First-principles data

| Formula | Space group | Case | Method | Result |
|---|---|---|---|---|
| antifluorite Li2S | Fm-3m | -3% uniaxial strain along [111], other dimensions held | PBEsol | total energy per atom referenced to zero strain 4.385 meV per atom; uniaxial stress (+ tensile, − compressive) -2.855 GPa |
| MgZn4O5 | C2/m | -1.5% biaxial strain in the (001) plane, other dimensions held | r2SCAN | static dielectric constant κ 17.7 |
| KLiTe | P4/nmm, No. 129 | - | LDA | lowest Γ-point phonon frequency excluding acoustic modes (imaginary reported as negative) 70.01 cm-1 |
| ScHfAsTe2 | R3m, No. 160 | - | r2SCAN+rVV10 | E_f -1.20 eV atom⁻¹ |